First-principles data

We ran DFT-HSE06 on Ca₃TbTi₄O₁₂ (Pm) (remark: 4f moments left out) and found that its maximum absolute site-projected moment within Ti spheres is 0.19 μ_B.
We ran DFT-HSE06 on Ca₂V₃O₈ (P6₃) and found that its maximum absolute site-projected moment within V spheres is 0.76 μ_B.
We ran DFT-HSE06 on YCrSeO₆ (P3̄1c) and found that its maximum absolute site-projected moment within Cr spheres is 2.41 μ_B.
When Tl₂WCl₆ (I4/mmm) is calculated with DFT-HSE06, the maximum absolute site-projected moment within W spheres is 1.20 μ_B.
When MgNi2O4 (I41/amd) is calculated with DFT-HSE06, the maximum absolute site-projected moment within Ni spheres is 0.88 μ_B.
When NaBaCeCl6 (P-31c) is calculated with DFT-HSE06, the maximum absolute site-projected moment within Ce spheres is 0.98 μ_B.
We ran DFT-HSE06 on UNb₃O₁₀ (Fddd) and found that its maximum absolute site-projected moment within U spheres is 0.77 μ_B.
We ran DFT-HSE06 on Rb₂Y₂BiO₆ (C2/m) and found that its maximum absolute site-projected moment within O spheres is 0.15 μ_B and its maximum absolute site-projected moment within Bi spheres is 0.12 μ_B.
We ran DFT-HSE06 on MoSe6ICl6 (P-1) and found that its maximum absolute site-projected moment within Mo spheres is 0.71 μ_B.
When HoYCr₂O₈ (F222) is calculated with DFT-HSE06 (remark: 4f moments left out), the maximum absolute site-projected moment within Cr spheres is 0.79 μ_B.
We ran DFT-HSE06 on LiGaUCl₆ (P3̄1c) and found that its maximum absolute site-projected moment within U spheres is 1.88 μ_B.
We ran DFT-HSE06 on Sr5Mn3O12F (P63/m) and found that its maximum absolute site-projected moment within Mn spheres is 1.57 μ_B.
When Ca₂Mn₂Si₄O₁₁(OH)₄·2H₂O (C2) is calculated with DFT-HSE06, the maximum absolute site-projected moment within Mn spheres is 3.36 μ_B.
We ran DFT-HSE06 on TlFeOsO₆ (P312) and found that its maximum absolute site-projected moment within Fe spheres is 3.99 μ_B and its maximum absolute site-projected moment within Os spheres is 0.90 μ_B.
We ran DFT-HSE06 on TlGeVBr₆ (P312) and found that its maximum absolute site-projected moment within V spheres is 1.86 μ_B.
We ran DFT-HSE06 on TlMgUBr₆ (P3̄1c) and found that its maximum absolute site-projected moment within U spheres is 2.79 μ_B.
When CaTi₁₁O₂₀ (P1̄) is calculated with DFT-HSE06, the maximum absolute site-projected moment within Ti spheres is 0.64 μ_B.
When RbCrV₂O₇ (P2/c) is calculated with DFT-HSE06, the maximum absolute site-projected moment within Cr spheres is 2.41 μ_B.
When RbTlMnCl₄ (P2₁/m) is calculated with DFT-HSE06, the maximum absolute site-projected moment within Mn spheres is 4.29 μ_B.
When Na₃NiOs₂O₉ (P3̄m1) is calculated with DFT-HSE06, the maximum absolute site-projected moment within Ni spheres is 1.76 μ_B, the maximum absolute site-projected moment within Os spheres is 0.46 μ_B and the maximum absolute site-projected moment within O spheres is 0.18 μ_B.
When Tl2TaCl6 (C2/m) is calculated with DFT-HSE06, the maximum absolute site-projected moment within Ta spheres is 0.54 μ_B.
When Rb2IrBr4F2 (I4/mmm) is calculated with DFT-HSE06, the maximum absolute site-projected moment within Ir spheres is 0.52 μ_B.
When VO₂ (Pbca) is calculated with DFT-HSE06, the maximum absolute site-projected moment within V spheres is 0.79 μ_B.
When CoV₂O₆·2H₂O (Pnma) is calculated with DFT-HSE06, the maximum absolute site-projected moment within Co spheres is 2.63 μ_B.